## CuAuF4 in I4/mcm
r2SCAN meta-GGA results
DOS(E_F): 0.27 per eV per atom

## Sc4C2As in No. 63
r2SCAN meta-GGA results
DOS(E_F): 0.17 per eV per atom

## LaY2Mg3RhIr2 in No. 38
r2SCAN meta-GGA results
DOS(E_F): 0.54 per eV per atom

## K4AgPu3Se8 in No. 166
r²SCAN+rVV10 results
DOS(E_F): 0.67 per eV per atom